Calculated properties

Cl2 Mo1 O2 [Pmm2] was studied in r2SCAN+rVV10 shifted to the HSE06 gap, where its refractive index at 589 nm (along a) equals 2.89, its refractive index at 589 nm (along b) equals 3.04 and its refractive index at 589 nm (along c) equals 2.04.